Simulation summary

formula	symmetry	system	experimental value	method	remark	result
Pr3Si6N11	P4bm	-	-	HSE06	4f levels left out	calculated smallest direct band-gap energy E_g,dir 4.07 eV
Cs2Rb6K4Na2Si4Te3F24	R-3m	-	-	HSE06	-	calculated smallest direct band-gap energy E_g,dir 2.95 eV; calculated SOC-corrected band gap 2.72 eV
K3TiMn2Sb3Te	Cm	-	-	HSE06	-	calculated smallest direct band-gap energy E_g,dir 1.28 eV
LiIn2GaF6	Fm-3m	-	-	HSE06	-	calculated smallest direct band-gap energy E_g,dir 3.80 eV; calculated SOC-corrected band gap 3.78 eV
Mg2TaN3	C2/m	-	-	HSE06	-	calculated smallest direct band-gap energy E_g,dir 2.57 eV; density ρ 7.26 g/cm³; E_hull (compound itself excluded from the hull) -193 meV atom⁻¹
KCoO2	R-3m	no spin	-	r2SCAN+U	-	calculated smallest direct band-gap energy E_g,dir 2.90 eV
KNaLaNbO5	P4/nmm	-	-	HSE06	-	calculated smallest direct band-gap energy E_g,dir 5.12 eV; calculated SOC-corrected band gap 5.07 eV
antimony sulfobromide	Pnma	-	optical gap 2.2 eV (approximate, light absorption)	HSE06, corrected for spin-orbit coupling	-	calculated smallest direct band-gap energy E_g,dir 2.33 eV
cubic C4A3$	-	-	-	HSE06	-	calculated smallest direct band-gap energy E_g,dir 5.83 eV; calculated SOC-corrected band gap 5.83 eV
CoPaNpS4	P-1	-	-	HSE06	-	calculated smallest direct band-gap energy E_g,dir 1.15 eV
TlNbF6	R-3	-	-	HSE06	-	calculated smallest direct band-gap energy E_g,dir 5.32 eV; calculated SOC-corrected band gap 5.28 eV; calculated smallest same-k valence-to-conduction gap with SOC 5.28 eV
InVF6	P-31c	-	-	HSE06	-	calculated smallest direct band-gap energy E_g,dir 3.71 eV